Simulation summary

| Compound | Symmetry | System | measured | Method | Remark | Result |
|---|---|---|---|---|---|---|
| V6W5Mn | Immm | - | - | DFT (r2SCAN) | - | W spin moment magnitude (with SOC) 0.11 μB; Mn spin moment magnitude (with SOC) 2.63 μB |
| Ta3Mo5 | I4/mmm | (100) surface, 9.0 Å film | - | hybrid DFT (HSE06) | - | N(E) within ~0.2 eV of E_F 0.589 states/eV per atom |
| HfZr3Rh2 | P4mm | - | - | DFT (r2SCAN) | - | partial DOS of Hf 5d states at E_F per eV and Hf atom 0.57; partial DOS of Zr 4d states at E_F per eV and Zr atom 0.60; partial DOS of Rh 4d states at E_F per eV and Rh atom 0.57 |
| SnSi2 | P6_422, #181 | - | - | vdW-DF3-opt1 | doubtful | N(E) within ~0.2 eV of E_F 0.547 states/eV per atom |
| Na2Sb2(C2O4)F6 | C2/c, #15 | - | - | DFT (r2SCAN) | - | bulk modulus B 28 GPa |
| Ga2S3 | C2/m, #12 | - | Ga2S3 (Cc): formation enthalpy = -122.8 kcal/mol (298 K) | r²SCAN+rVV10 | - | ΔE_f -0.76 eV/atom |
| GaGeSe | R-3m, #166 | - | - | r²SCAN+rVV10 | - | density 5.09 g/cm^3; ΔE vs. competing phases 8 meV per atom; energy of cohesion 3.71 eV/atom |
| Zn2In3(100) slab | P4/mbm, #127 | slab thickness = 14.4 Å | - | DFT-PBEsol | - | γ_surf 0.60 J m-2 |
| MgZr2N3 | Pnma, #62 | - | - | DFT (r2SCAN) | - | dip position in the reflection spectrum 530 nm; reflectivity at the bottom of the spectral dip 7 % |
| amorphous Se37S35Ge28 | - | - | - | r²SCAN with HSE06's shift | a learned potential made the glass | refractive index at 1550 nm 2.221 |
| MnP-type IrSi | Pnma | - | density = 13.065 g/cm³ (X-ray) | DFT (r2SCAN) | - | density 12.95 g/cm^3; ΔE vs. competing phases -28 meV per atom; energy of cohesion 6.63 eV/atom; electronic density of states at the Fermi level N(E_F) 0.35 per eV per atom |
| K2Sc2SnS6 | C2/m, #12 | calculated at 300 K | - | r²SCAN+rVV10 | - | heat-carrier mean free path (median) 23 nm; median speed of heat-carrying phonons 2.8 km s⁻¹; median relaxation time τ of the heat carriers 7.4 ps |
| CrHfNSe2 | P2_1/m, #11 | - | - | r²SCAN+rVV10 | - | magnetic moment per atom 0.00 μB/atom |
| InB3P4 | R3m | at 10 GPa | - | DFT (LDA) | - | N(E) within ~0.2 eV of E_F 0.152 states/eV per atom |
| C22H40N6NiO2 | P-1 | - | - | hybrid DFT (HSE06) | - | computed minimum vertical gap between the valence and conduction bands 4.88 eV |
| BaCu2O4 | I4_1/a, #88 | calculated at 600 K | - | DFT (r2SCAN) | - | 50% thermal conductivity accumulation frequency at 100 nm grain size 62 cm^-1; 90% thermal conductivity accumulation frequency at 100 nm grain size 208 cm^-1 |